Mg3Se2S (#9) by r2SCAN and r2SCAN+rVV10 -> largest ω_LO among the polar modes 388 cm^-1
barium indium germanide BaIn3Ge (#107) by r2SCAN meta-GGA -> hyperbolic window width 0.00 eV, mean imaginary dielectric constant ε₂ due to interband transitions at wavelengths of 800 to 2500 nm 38
Al6P5As (#115) by rSCAN -> CBM effective mass 0.32 m_e
NH4Co(HCO2)Cl2 (#15) by r2SCAN+U+rVV10 -> electron occupation of the 2p subshell per carbon atom 1.9, centroid of the occupied C 2p PDOS (E_VBM = 0) -6.42 eV, electron occupation of the 2p subshell per oxygen atom 4.8, centroid of the occupied O 2p PDOS (E_VBM = 0) -3.91 eV, electron occupation of the 3p subshell per chlorine atom 5.7, centroid of the occupied Cl 3p PDOS (E_VBM = 0) -1.85 eV
palladium aluminum antimonide Pd6AlSb2 (#189) by r2SCAN meta-GGA -> electronic density of states N(E_F) with SO coupling 0.18 per eV per atom
barium palladium germanide BaPdGe (#198), (001)-oriented surface, film 13.5 angstroms in thickness by HISS -> electronic density of states near the Fermi level (within about 0.2 eV) 0.390 states/eV per atom
MgFeNi2C (P4/mmm) by r2SCAN meta-GGA -> mean atomic volume 11 Å^3/atom
amorphous SiO2/predominantly crystalline HfO2 with an oxide layer of 75% germanium and 25% protactinium by r2SCAN with HSE06's opening (remark: a learned potential made the glass) -> calculated band gap E_g of the slab 4.361 eV
molybdenum oxide MoO2 (#60) by LAK (remark: doubtful: it includes the strain energy of another functional's geometry) -> ΔE_f -2.1 eV/atom [expt.: MoO2 (P21/c): formation enthalpy -587.85 kJ/mol, or -2.0309 eV/atom (298 K)]
Rb2KBi intermetallic (#194) by r2SCAN+rVV10 -> mean atomic volume 48 Å^3/atom
SrRhPdBi2 intermetallic (#11) by r2SCAN+rVV10 -> density of states at the Fermi level 0.57 per eV per atom
lithium dysprosium erbium sulfide Li3DyEr2S6 (#12) by r2SCAN meta-GGA -> shortest Er–S bond length 2.70 Å, shortest Li–S bond length 2.70 Å, shortest Dy–S bond length 2.72 Å
stannite HgCu2GeS4 by r2SCAN meta-GGA -> min. optical phonon freq. at Γ (imag. as negative) 44.46 cm^-1
VRb3O3Se (#161) by r2SCAN+rVV10 -> energy above the convex hull 15 meV/atom, cohesive energy 4.48 eV/atom, crystal density 3.67 g/cm³
eitelite Na2MgC2O6 by r2SCAN meta-GGA -> in-plane electron effective mass m*_ab 1.1 m_e, electron effective mass along [001] 2.0 m_e
strontium calcium gallium germanide Sr2CaGa2Ge2 (#71) by r2SCAN meta-GGA -> density of states at the Fermi level 0.27 per eV per atom
non-crystalline Fe0.39Co0.21Y0.15B0.25 by r2SCAN meta-GGA (remark: a learned potential made the glass) -> volumetric mass density 6.50 g/cm³
ScAl2CON (R-3m) by r2SCAN meta-GGA -> ε(0) 19
barium titanium tin oxide Ba2TiSnO6 (#225), missing Sn atom (V_{Sn}), at the chemical potential limit most favorable to the defect by r2SCAN with HSE06 band edges -> E_f(q = +1, E_F = E_VBM) 3.33 eV, E_f(q = -1, E_F = E_VBM) 6.23 eV, E_f(q = -4, E_F = E_VBM) 9.89 eV
CdAg2SiSe4 (#121), neutral missing Se atom (V_{Se}), Se-rich conditions by r2SCAN+rVV10 -> unrelaxed formation energy E_f 3.45 eV, ΔM_tot 0.0 μB
FeCoAl2 intermetallic (#10), double counting: fixed, bands: pbesol, kelvin: 600 by PBEsol+DMFT at 600 K with a fixed double counting -> magnetic-ion share of the DMFT DOS at the gap edge where that share is smaller (0 if gapless or if a wide band sets the gap) 0.00 %
rubidium copper iodide RbCu2I3 (#63) by r2SCAN+rVV10 shifted to the HSE06 gap -> long-wavelength refractive index 2.05, ε_∞ 4.20, index of refraction at 589 nm 2.12, static electronic birefringence 0.049, optical birefringence at 589 nm 0.063, Abbe number 19
Ba4ZnAu intermetallic (#123) by AM05 (remark: doubtful: it includes the strain energy of another functional's geometry) -> ΔE_f -0.2 eV/atom
lithium vanadium nitride LiVN2 (#122), neutral vanadium-on-Li antisite, 40-atom host supercell by r2SCAN+rVV10 -> total magnetization of the cell 3.926 μB, maximum local spin moment 1.482 μB